Calculated properties

r²SCAN+rVV10 predicts that Sc3Bi2Se (space group C2/m) has a main component V_zz of the EFG tensor at Se of -1.56 ×10²¹ V/m² and a selenium electric field gradient (EFG) asymmetry parameter of 0.24. r²SCAN+rVV10 with HSE06 band edges predicts that Zn on In's site in InBr3 (space group R-3) has a ZPL of the conduction-band-to-defect transition (initial charge state 0) of 2.88 eV, a reorganization energy for electron capture by the q = 0 defect of 1.13 eV, a mean phonon energy of the q → q − 1 electron-capture transition with q = 0 of 18 meV, a Huang–Rhys factor (lower bound) for electron capture in the 0 charge state of 64.0, a configuration-coordinate crossing-point barrier for electron capture by the 0 charge state of 0.67 eV and a PL band maximum ħω_max for radiative capture of a CBM electron in charge state 0 of 1.75 eV. DFT-HSE06 predicts that the (100) surface of CdHgOSe (space group Pca21) (6.7 Å film) has a surface electron affinity of 4.53 eV. r²SCAN shifted to the HSE06 gap predicts that Mg2RuO4 (space group P4122) has a computed optical absorption onset relative to E_g of 0.02 eV, a direct absorption edge (α = 10 μm⁻¹) of 1.18 eV, an absorption coefficient at 589 nm from direct transitions of 3.6 per μm and a theoretical maximum power conversion efficiency of a 0.5 μm thick solar cell from direct absorption of 32.0 %. DFT-r2SCAN predicts that La3Pd2ZnIn3 (space group P-62m) has a minimum Zn–In interatomic distance of 2.83 angstrom, a minimum Pd–In interatomic distance of 2.99 angstrom and a minimum La–Pd interatomic distance of 3.14 angstrom. DFT-r2SCAN predicts that Cu3TaTe2S2 (space group Cmm2) (remark: signs depend on the cell's orientation) has an ionic contribution to the Pockels coefficient r51 of 0.08 pm/V, an ionic contribution to the Pockels coefficient r33 of -0.24 pm/V, an ionic contribution to the Pockels coefficient r13 of 0.49 pm/V, an ionic contribution to the Pockels coefficient r23 of -0.09 pm/V and an ionic contribution to the Pockels coefficient r42 of -0.20 pm/V. HSE06 + SOC predicts that mobile holes (h⁺) in Cs2LiPO4 (space group Cmc2_1) (remark: The holes are so heavy that they may hop rather than move in bands, which the calculation assumes) has a highest power factor normalised by the relaxation time at 300 K of 10 ×10¹⁰ W/(m K² s), a highest power factor normalised by the relaxation time at 600 K of 12 ×10¹⁰ W/(m K² s) and a highest power factor normalised by the relaxation time at 900 K of 12 ×10¹⁰ W/(m K² s). DFT-r2SCAN predicts that BaLaZn2 (space group P4/mmm) has a ρλ product along the least favorable axis of 26.3 ×10⁻¹⁶ Ω m² and a transport spin polarization of -12 %. DFT-r2SCAN gives Hf2Nb2Ru (space group I4/mmm) a volume-normalised absorption cross-section of a small spherical particle in water over 400–700 nm of 12 μm²/μm³ and a volume-normalised absorption cross-section of a small spherical particle in water over 700–1350 nm of 4.9 μm²/μm³. r²SCAN+rVV10 gives AgIn4SbSe8 (space group R3m) a minimum Ag–Se interatomic distance of 2.59 angstrom, a minimum In–Se interatomic distance of 2.61 angstrom and a minimum Sb–Se interatomic distance of 2.75 angstrom. r²SCAN+rVV10 gives Li4HI5 (space group Cm) an effective mass of electrons of 1.60 mₑ. DFT-PBEsol predicts that AuCuGa (space group P3m1) has a lowest zone-center optical phonon frequency (negative if imaginary) of 40.57 cm-1. DFT-r2SCAN gives ε-ZrH2 a mean imaginary part of the interband dielectric function from 800 to 2500 nm of 30. r²SCAN+rVV10 shifted to the HSE06 gap gives SmSeCl (space group Pmmn) (remark: 4f levels left out) a direct absorption edge (α = 1 μm⁻¹) of 3.68 eV, a computed optical absorption onset relative to E_g of 0.47 eV, a direct absorption edge (α = 10 μm⁻¹) of 3.79 eV, an absorption coefficient at 589 nm from direct transitions of 0.00 per μm and a theoretical maximum power conversion efficiency of a 0.5 μm thick solar cell from direct absorption of 0.6 %. DFT-r2SCAN predicts that YNiZn4 (space group Cccm) has a modulus of rigidity of 53 GPa and an elastic modulus (E) of 136 GPa. DFT-r2SCAN gives Ba2Au7Sn (space group P-4m2) a formation energy from the elements of -0.53 eV atom⁻¹.